{"compound": "orthorhombic scandium cadmium nitride Sc2CdN", "space_group": "#63", "method": "G0W0@r2SCAN", "hot-electron lifetime at 2 eV (G0W0) [fs]": 3.5, "G0W0 electron inelastic mean free path at 2 eV [nm]": 0.9, "G0W0 electron inelastic mean free path at 5 eV [nm]": 0.3, "inelastic lifetime τ of 2 eV holes in the G0W0 approximation [fs]": 2.6, "G0W0 hole inelastic mean free path at 2 eV [nm]": 1.37}
{"compound": "monoclinic silver mercury indium sulfide AgHg2InS4", "space_group": "#8", "system": "Cd substituting for In", "method": "the study of a defect (r2SCAN+rVV10, against HSE06's band edges)", "formation energy of the defect with the Fermi level at mid-gap, under growth conditions that favour it [eV]": 0.42}
{"compound": "GeAl2ZrO6", "space_group": "P-3m1", "method": "DFT (r2SCAN)", "mean atomic volume [Å³/atom]": 11.4}
{"compound": "triclinic ordered GeSe0.875S0.125", "space_group": "#2", "system": "S(2p3/2) photoemission peak", "method": "hybrid DFT (HSE06)", "electron binding energy with the valence band edge Ev taken as zero [eV]": 161.12}
{"compound": "tetragonal La5Zn4In intermetallic", "space_group": "#123", "method": "DFT (r2SCAN)", "bulk modulus B0 [GPa]": 49}
{"compound": "tetragonal LaCoSn3 intermetallic", "space_group": "#107", "method": "DFT (r2SCAN)", "resistivity–mean free path product along the worst axis [×10⁻¹⁶ Ω m²]": 27.7}
{"compound": "TaVAl", "space_group": "Imma", "method": "DFT (r2SCAN)", "density of states N(E) averaged over approximately EF ± 0.4 eV [states/eV per atom]": 0.758}
{"compound": "orthorhombic lanthanum rhodium antimonide LaRh3Sb", "space_group": "#74", "method": "DFT (r2SCAN)", "formation energy per atom [eV/atom]": -0.64}